Simulation summary

| crystal | method | Weiss constant θ without 4f-electron moments [K] |
|---|---|---|
| double perovskite Ba₂HoRuO₆ | r²SCAN | -272 |